cubic KSrPd4 (F-43m) by DFT (r2SCAN) -> dNN(Pd–Pd) 2.76 Å, first-neighbor distance r(K–Pd) 3.24 Å, first-neighbor distance r(Sr–Pd) 3.24 Å
HfV2Mo (Immm) by DFT (r2SCAN) -> first-neighbor distance r(V–Mo) 2.58 Å, first-neighbor distance r(Hf–Mo) 2.82 Å
trigonal NaInAl2Br8 (P-3m1) by r²SCAN+rVV10 -> first-neighbor distance r(Al–Br) 2.27 Å, first-neighbor distance r(Na–Br) 2.93 Å, first-neighbor distance r(In–Br) 3.36 Å
triclinic C30H30HgN4 (P-1) by r²SCAN+rVV10 -> first-neighbor distance r(H–C) 1.08 Å, first-neighbor distance r(N–C) 1.28 Å, dNN(C–C) 1.38 Å, first-neighbor distance r(Hg–C) 2.08 Å
Ca10V6O25 (P-6) by DFT (r2SCAN) -> first-neighbor distance r(V–O) 1.69 Å, first-neighbor distance r(Ca–O) 2.20 Å
Rb5TaTl2As4 (Pnma) by r²SCAN+rVV10 -> first-neighbor distance r(Ta–As) 2.46 Å, first-neighbor distance r(Tl–As) 2.74 Å, first-neighbor distance r(Rb–As) 3.35 Å, first-neighbor distance r(Rb–Tl) 3.55 Å
rhombohedral NiPtO3 (R-3) by r²SCAN+U -> first-neighbor distance r(Ni–O) 2.00 Å, first-neighbor distance r(Pt–O) 2.01 Å
cubic Fr2PmAgBr6 (Fm-3m) by r²SCAN+rVV10 -> first-neighbor distance r(Ag–Br) 2.82 Å, first-neighbor distance r(Pm–Br) 2.84 Å, first-neighbor distance r(Fr–Br) 4.00 Å
VCrNiPt (Pmmm) by DFT (r2SCAN) -> first-neighbor distance r(Ni–Pt) 2.62 Å, first-neighbor distance r(V–Cr) 2.62 Å
La5Co2Pd (I4/mcm) by DFT (r2SCAN) -> dNN(Co–Co) 2.88 Å, first-neighbor distance r(La–Co) 2.89 Å, first-neighbor distance r(La–Pd) 3.29 Å
orthorhombic CsCoAmS3 (Cmcm) by r²SCAN+rVV10 -> first-neighbor distance r(Co–S) 2.27 Å, first-neighbor distance r(Am–S) 2.74 Å, first-neighbor distance r(Cs–S) 3.47 Å
triclinic C8H5BF3IO4 (P-1) by r²SCAN+rVV10 -> first-neighbor distance r(H–O) 0.97 Å, first-neighbor distance r(C–H) 1.08 Å, first-neighbor distance r(C–O) 1.22 Å, first-neighbor distance r(C–F) 1.33 Å, first-neighbor distance r(B–O) 1.35 Å, dNN(C–C) 1.38 Å
monoclinic Ga2Te2Se (Cc) by r²SCAN+rVV10 -> first-neighbor distance r(Ga–Se) 2.48 Å, first-neighbor distance r(Ga–Te) 2.54 Å
tetragonal SrPdIn3 (I4mm) by DFT (r2SCAN) -> first-neighbor distance r(Pd–In) 2.64 Å, first-neighbor distance r(Sr–In) 3.51 Å
trigonal CdRhPuO6 (P-31c) by DFT (r2SCAN) -> first-neighbor distance r(Rh–O) 2.01 Å, first-neighbor distance r(Pu–O) 2.03 Å, first-neighbor distance r(Cd–O) 2.28 Å
rhombohedral Li15Nb16O48 (R3) by DFT (r2SCAN) -> first-neighbor distance r(Nb–O) 1.86 Å, first-neighbor distance r(Li–O) 2.02 Å
trigonal CdCrPuO6 (P-31c) by DFT (r2SCAN) -> first-neighbor distance r(Cr–O) 1.95 Å, first-neighbor distance r(Pu–O) 2.02 Å, first-neighbor distance r(Cd–O) 2.30 Å
Mg2CoI6 (P-31m) by r²SCAN+U+rVV10 -> first-neighbor distance r(Co–I) 2.84 Å, first-neighbor distance r(Mg–I) 2.91 Å
cubic MgTiFe4 (F-43m) by DFT (r2SCAN) -> dNN(Fe–Fe) 2.43 Å, first-neighbor distance r(Mg–Fe) 2.85 Å, first-neighbor distance r(Ti–Fe) 2.85 Å
rhombohedral TlBe2CrF8 (R-3) by r²SCAN+U -> first-neighbor distance r(Be–F) 1.49 Å, first-neighbor distance r(Cr–F) 1.91 Å, first-neighbor distance r(Tl–F) 2.89 Å
triclinic C30H38N6O4 (P-1) by r²SCAN+rVV10 -> first-neighbor distance r(H–O) 1.03 Å, first-neighbor distance r(C–H) 1.08 Å, first-neighbor distance r(C–O) 1.22 Å, first-neighbor distance r(C–N) 1.33 Å
orthorhombic ScTa3Ru4 (Pmmm) by DFT (r2SCAN) -> first-neighbor distance r(Ta–Ru) 2.68 Å, first-neighbor distance r(Sc–Ru) 2.74 Å
orthorhombic FeIr5 (Cmmm) by DFT (r2SCAN) -> first-neighbor distance r(Fe–Ir) 2.69 Å, dNN(Ir–Ir) 2.69 Å
orthorhombic Li4Th3Si4 (Immm) by DFT (r2SCAN) -> dNN(Si–Si) 2.43 Å, dNN(Li–Li) 2.51 Å, first-neighbor distance r(Li–Si) 2.62 Å, first-neighbor distance r(Th–Si) 3.09 Å, first-neighbor distance r(Li–Th) 3.11 Å